First-principles data

| Crystal | Symmetry | Case | Theory | Remark | Result |
|---|---|---|---|---|---|
| ordered Mg0.75Zn0.25Al3 | P4/mmm | - | DFT (r2SCAN) | - | field gradient Vzz (Zn) 0.48 ×10²¹ V/m²; field gradient's asymmetry (Zn) 0.00; quadrupole coupling size (Zn) 1.40 MHz; highest NQR line (Zn) 0.421 MHz |
| CrVON | Pmm2 | - | DFT (r2SCAN) | - | shear modulus 130 GPa; Young's modulus 326 GPa |
| MgAg2TeSe4 | Imma | (010)-plane biaxial strain: +1%, cell clamped out of plane | DFT (PBEsol) | doubtful: the k-mesh, or the interpolation on it, may be too coarse | density of states within about 0.4 eV of the Fermi level 0.349 states/eV per atom |
| Pd2In3 | P-3m1 | (10-10)-oriented surface, terminated by half a plane of In over PdIn | DFT (r2SCAN) | - | outer atoms move out from slab middle (In) 0.00 Å |